Q: What does r²SCAN give for TaMo7 (P4/mmm)?
A: The volume of the unit cell is 127.6 Å³ and the number of formula units Z is 1.

Task: estimate the r²SCAN result for low-temperature monoclinic BaBiO3 (P2_1/c).
Answer: volume of the unit cell (20 atoms) 331.4 Å³